Simulation summary

When In8GaSn5 (I-4) is calculated with r2SCAN meta-GGA, the bulk resistivity times mean free path along the axis where the product is largest is 16.3 ×10⁻¹⁶ Ω m².
When Cs1 Cu1 Se1 (P6₃/mmc, no. 194) is calculated with GGA-PBEsol, the incompressibility is 39 GPa.
When the (001) face of Ge1 Pd1 Ti1 (Pnma, no. 62) (outermost layer Pd, subsurface Ge) is calculated with r2SCAN meta-GGA, the work function is 4.3 eV.
We ran r²SCAN+rVV10 on a CuZn(110) coating on Mo-terminated Mo₂B(001) and found that its work of separation W_sep is 3.74 J/m², its metal–substrate work of adhesion Wa (not exceeding 2σ_metal) is 3.23 J/m², its contact angle θ is 0 ° and its film–substrate separation is 2.22 Å.